First-principles data

r²SCAN+U gives Ni2MnTi3(PO4)6 (space group R3) (temperature: 600 K) a phononic part of the thermal conductivity of 1.7 W/(m K), a lattice thermal conductivity κl in the absence of isotopic disorder of 1.7 W/(m K), a lattice thermal conductivity at a grain size of 100 nm of 1.6 W/(m K), a lattice heat diffusivity of 0.56 mm²/s, a constant-volume heat capacity of 2.97 MJ/(m³ K) and a heat-capacity-weighted anharmonic phonon linewidth as a percentage of frequency of 6.2. r²SCAN+U gives Ca2Ni3O8 (space group C2/m) (at 300 K) a phononic part of the thermal conductivity of 20 W/(m K), a lattice thermal conductivity κl in the absence of isotopic disorder of 20 W/(m K), a lattice thermal conductivity at a grain size of 100 nm of 11 W/(m K), a lattice heat diffusivity of 7.4 mm²/s, a constant-volume heat capacity of 2.68 MJ/(m³ K) and a heat-capacity-weighted anharmonic phonon linewidth as a percentage of frequency of 0.64. r2SCAN predicts that La2ScCrS6 (space group P21/c) (temperature: 600 K) has a phononic part of the thermal conductivity of 1.5 W/(m K), a lattice thermal conductivity κl in the absence of isotopic disorder of 1.5 W/(m K), a lattice thermal conductivity at a grain size of 100 nm of 1.3 W/(m K), a lattice heat diffusivity of 0.80 mm²/s, a constant-volume heat capacity of 1.87 MJ/(m³ K) and a heat-capacity-weighted anharmonic phonon linewidth as a percentage of frequency of 4.1. r²SCAN+rVV10 gives UP2S7 (space group Fddd) (temperature: 300 K) a phononic part of the thermal conductivity of 1.5 W/(m K), a lattice thermal conductivity κl in the absence of isotopic disorder of 1.5 W/(m K), a lattice thermal conductivity at a grain size of 100 nm of 0.87 W/(m K), a lattice heat diffusivity of 1.1 mm²/s, a constant-volume heat capacity of 1.37 MJ/(m³ K) and a heat-capacity-weighted anharmonic phonon linewidth as a percentage of frequency of 1.5. r²SCAN+U gives Cr2VO5 (space group I41/amd) (temperature: 300 K) an a-axis phonon thermal conductivity κph of 20 W/(m K), a κL along b of 20 W/(m K) and a κL,c of 7.2 W/(m K). r2SCAN gives Hf3SiO8 (space group P-43m) (temperature: 600 K) a phononic part of the thermal conductivity of 3.4 W/(m K), a lattice thermal conductivity κl in the absence of isotopic disorder of 3.4 W/(m K), a lattice thermal conductivity at a grain size of 100 nm of 2.9 W/(m K), a lattice heat diffusivity of 0.95 mm²/s, a constant-volume heat capacity of 3.59 MJ/(m³ K) and a heat-capacity-weighted anharmonic phonon linewidth as a percentage of frequency of 4.0. r2SCAN predicts that ytterbium dichloride (space group Pbca) (temperature: 300 K) has an a-axis phonon thermal conductivity κph of 1.6 W/(m K), a κL along b of 1.1 W/(m K) and a κL,c of 1.5 W/(m K). r2SCAN gives CaSnV2O8 (space group C2/m) (at 300 K) an a-axis phonon thermal conductivity κph of 3.6 W/(m K), a κL along b of 6.4 W/(m K) and a κL,c of 4.0 W/(m K). r2SCAN gives Y3BiO3 (space group C2/m) (at 300 K) an a-axis phonon thermal conductivity κph of 2.0 W/(m K), a κL along b of 2.6 W/(m K) and a κL,c of 1.6 W/(m K). r2SCAN predicts that orthorhombic lanthanum gallium oxide (space group Pnma) (temperature: 600 K) has an a-axis phonon thermal conductivity κph of 2.7 W/(m K), a κL along b of 2.3 W/(m K) and a κL,c of 2.9 W/(m K). r²SCAN+rVV10 gives Cs5Nb2S4Br9 (space group Immm) (temperature: 300 K) an a-axis phonon thermal conductivity κph of 0.61 W/(m K), a κL along b of 0.45 W/(m K) and a κL,c of 0.44 W/(m K). r2SCAN predicts that matlockite-type BaClF (space group P4/nmm) (at 600 K) has an a-axis phonon thermal conductivity κph of 1.6 W/(m K), a κL along b of 1.6 W/(m K) and a κL,c of 1.1 W/(m K). r²SCAN+rVV10 gives titanium trisulphide (space group P21/m) (temperature: 600 K) a phononic part of the thermal conductivity of 3.9 W/(m K), a lattice thermal conductivity κl in the absence of isotopic disorder of 3.9 W/(m K), a lattice thermal conductivity at a grain size of 100 nm of 3.1 W/(m K), a lattice heat diffusivity of 1.8 mm²/s, a constant-volume heat capacity of 2.15 MJ/(m³ K) and a heat-capacity-weighted anharmonic phonon linewidth as a percentage of frequency of 5.9. r²SCAN+rVV10 gives Ba3AlAs3 (space group Cmce) (temperature: 600 K) a phononic part of the thermal conductivity of 0.63 W/(m K), a lattice thermal conductivity κl in the absence of isotopic disorder of 0.63 W/(m K), a lattice thermal conductivity at a grain size of 100 nm of 0.54 W/(m K), a lattice heat diffusivity of 0.50 mm²/s, a constant-volume heat capacity of 1.26 MJ/(m³ K) and a heat-capacity-weighted anharmonic phonon linewidth as a percentage of frequency of 5.2.